MnCdTl2Cl6 in R-3, no. 148 by r2SCAN+U+rVV10 => electron density of states mass 0.50 m_e, effective density of conduction states at 300 K 8.9e+18 per cm³, distance to the next conduction band of its spin 0.78 eV, hole mass 0.85 m_e, hole density of states mass 1.8 m_e, effective density of valence states at 300 K 5.9e+19 per cm³
Tl3Mg5Rb2 in I4/mmm, no. 139 by r2SCAN => resistivity times mean free path along worst axis 63.8 ×10⁻¹⁶ Ω m²
Cu2SrBaSe2F2 in P4mm, no. 99, barium-on-strontium antisite (BaSr), in the growth that favours it most by r2SCAN with HSE06 band edges => formation energy with Fermi level at valence band top (charge 0) 0.19 eV
CdAu2GeS3Se in Cm, no. 8 by PBEsol+D3(BJ) (remark: doubtful: it includes the strain energy of another functional's geometry) => energy of formation -0.17 eV/atom
C6H3N2SBr in P-1, no. 2, missing bromine atom (VBr) by r2SCAN+rVV10 with HSE06 band edges (remark: further charges may be stable) => unpaired electrons (charge 0) 1
FeNi3BaO8 in C2/m, no. 12 by r2SCAN+U => nearest neighbours (Ni–O) 1.88 Å, nearest neighbours (Fe–O) 1.99 Å, nearest neighbours (Ba–O) 2.69 Å
Sn2CoLa4 in P2_1/m, no. 11 by r2SCAN => elastic constant (C46) 11.3 GPa
V2LaK2CsO8 in P2_1/m, no. 11 by r2SCAN => energy of formation -2.80 eV/atom
KClF6 in R-3, no. 148 by PBEsol (remark: doubtful: two programs disagree under PBEsol) => elastic constant C11 19.26 GPa, elastic constant C12 8.09 GPa
AlSrTlF6 in Imma, no. 74 by r2SCAN shifted to the HSE06 gap => refractive index at long wavelengths 1.55, electronic permittivity 2.41, refractive index at 589 nm 1.57, birefringence at long wavelengths 0.008, birefringence at 589 nm 0.010, Abbe number 50
NbTaN in P-3m1, no. 164 by PET-MAD-S 1.6 (machine-learned potential) => lowest optical phonon at the zone centre (negative if imaginary) 41.38 cm⁻¹
CsTa2P5O18 in P-1, no. 2 by r2SCAN => volume 15.6 Å³/atom